DFT results

DFT-r2SCAN gives CaCu5-type EuCu5 a density of states at the Fermi level of 0.54 per eV per atom.
PET-OMat-S (machine-learned potential) predicts that LuScB2O6 in R-3 (uniaxial [0001] strain of -0.5%) has a total energy per atom referenced to zero strain of 0.119 meV atom⁻¹ and an axial stress under uniaxial loading (tensile positive) of -0.686 GPa.
HSE06 + spin-orbit coupling gives Sb2Te2S in R-3m a 300 K conductivity-to-relaxation-time ratio (undoped) of 0.015 ×10¹⁸ per Ω m s, a 600 K conductivity-to-relaxation-time ratio (undoped) of 0.20 ×10¹⁸ per Ω m s and a 900 K conductivity-to-relaxation-time ratio (undoped) of 0.74 ×10¹⁸ per Ω m s.
DFT-HSE06 predicts that the (11-20) surface plane of Ca4Ag2ZnGa in R-3m (thickness t = 10.3 Å) has a workfunction of 3.04 eV.
DFT-r2SCAN predicts that YZrRh in P-62m has a worst-axis ρ0λ of 21.2 ×10⁻¹⁶ Ω m².
r2SCAN+rVV10 gives BaGe3Se4 in Pm an elastic modulus c46 of 1.9 GPa.
DFT-r2SCAN gives La2Ni4Ge3Sb in P4mm a La-5d N(EF) per eV per La atom of 0.75, a La-4f N(EF) per eV per La atom of 0.082, a Ni-3d N(EF) per eV per Ni atom of 0.81, a Ge-4s N(EF) per eV per Ge atom of 0.046, a Ge-4p N(EF) per eV per Ge atom of 0.39 and a Sb-5s N(EF) per eV per Sb atom of 0.041.
DFT-r2SCAN predicts that MgMoB4 in Immm has a G of 207 GPa, a modulus of elasticity in tension of 481 GPa, a Poisson's ratio ν of 0.16, a crystallographic density Dx of 5.13 g/cm^3, an incompressibility K of 234 GPa and a universal anisotropy index A^U of 0.25.